DFT results

DFT-PBEsol predicts that Co2Fe7 in P-31m, no. 162 (remark: doubtful: the cells may be in different spin or electronic states, so their differences needn't come from the stated change) has a unit cell volume of 88.77 Å³ and a number of formula units Z of 1.
DFT-HSE06 predicts that Ge5C in P3m1, no. 156 has a unit cell volume of 115.1 Å³ and a number of atoms in the cell of 6.
DFT-r2SCAN gives Ti3FeCu2Al3 in P-62m a unit cell volume (9 atoms) of 129.6 Å³.
DFT-r2SCAN predicts that NbMnAuSnSi in Pmc21, no. 26 has a unit cell volume of 1407 Å³ and a number of formula units Z of 16.